{"formula": "CuAlF5 (copper aluminum fluoride)", "sg": "Immm", "xc": "DFT-PBEsol", "unit cell volume [Å³]": 162.0, "number of formula units Z": 2}
{"formula": "zirconium silicate", "sg": "C2", "xc": "rigid-ion Morse (force field)", "unit cell volume [Å³]": 584.2, "number of formula units Z": 4}